Simulation summary

Sr₂La₄P₃O₂ (No. 139)
functional: r2SCAN+rVV10
V_zz at the Sr nucleus: -11.0 ×10²¹ V/m²
EFG asymmetry parameter η at the Sr site: 0.00
Sr quadrupolar coupling constant C_Q (absolute value): 81.2 MHz
maximum strontium nuclear quadrupole resonance (NQR) frequency: 13.5 MHz
V_zz at the La nucleus: -13.1 ×10²¹ V/m²
EFG asymmetry parameter η at the La site: 0.37

Ag2HgGeS2Se2 (Fmm2)
functional: r²SCAN
lowest optical-branch frequency at the BZ center (negative for an imaginary mode): 11.14 cm^-1

B₄C (No. 8), interstitial H atom
functional: r2SCAN with HSE06 band edges
E(+1/−1) - E_VBM: 2.35 eV
E_CBM - E(+1/−1): 1.45 eV

Sc₆SnSb₅ (No. 12)
functional: r2SCAN+rVV10
mean net atomic charge of Sc from Bader analysis: 1.56 e
mean net atomic charge of Sn from Bader analysis: -1.55 e
mean net atomic charge of Sb from Bader analysis: -1.56 e